First-principles data

LiZn2BO4 [Pmn2_1, #31] was studied in r²SCAN, where its net magnetic moment equals 0.00 μB per formula unit.
Within PBEsol, AgCrTe2 [P-3m1] (remark: another spin order may be lower) is found to have a total moment μ_tot of 3.10 μB per formula unit.
Within r²SCAN, K2TlV3F12 [R-3m, #166] (remark: another spin order may be lower) is found to have a total magnetic moment per formula unit of 5.99 Bohr magnetons.
SrInAlO4 [Pnma, #62] was studied in r²SCAN+rVV10, where its total magnetic moment equals 0.00 μB per formula unit.
CoNi6Al [P4/mmm, #123] was studied in PBE, where its total magnetic moment equals 4.44 μB per formula unit.
Na2H2P2O7·6H2O [C2/c] was studied in HSE06+D3, where its total moment μ_tot equals 0.00 μB per formula unit.
Within rev-vdW-DF2, AlICl6 [C2, #5] is found to have a total magnetic moment per formula unit of 0.00 Bohr magnetons.
Ti4Mn3Pd [P4/mmm] was studied in r²SCAN (remark: another spin order may be lower), where its net magnetic moment equals 0.85 μB/formula unit.
Within vdW-DF-cx, CdCl2-type nickel chloride (remark: other calculations of this phase find no net moment) is found to have a magnetic moment of 2.00 μB/formula unit.
Within LDA, Hf2WTiO8 [Pm, #6] is found to have a magnetic moment of 0.05 μB/formula unit.
Within r²SCAN+rVV10, CsBa2GdSe4 [Cmcm, #63] is found to have a net moment of 0.00 μB/formula unit.
UWO6 [C2/c, #15] was studied in r²SCAN, where its net magnetic moment equals 0.00 μB/formula unit.
BiSbI6 [P312, #149] was studied in r²SCAN+D4, where its magnetic moment equals 0.00 μB/formula unit.
Within r²SCAN, La3Fe4Sn13 [Pm-3n, #223] is found to have a magnetic moment of 0.00 μB/formula unit.
Within r²SCAN+U, Na2CoTeO6 [Cc] is found to have a magnetic moment of 0.00 μB/formula unit.
Within rVV10, UCuSn [P6_3/mmc, #194] (remark: other calculations of this phase find no net moment) is found to have a magnetic moment of 2.63 μB per formula unit.